Calculated properties

r2SCAN+U predicts that Co<sub>2</sub>Mn<sub>3</sub>Fe(PO<sub>4</sub>)<sub>6</sub> (space group P1) has an elastic tensor component C<sub>11</sub> of 219 GPa, an elastic tensor component C<sub>12</sub> of 118 GPa, an elastic tensor component C<sub>13</sub> of 108 GPa, an elastic tensor component C<sub>22</sub> of 225 GPa, an elastic tensor component C<sub>23</sub> of 106 GPa and an elastic tensor component C<sub>33</sub> of 234 GPa.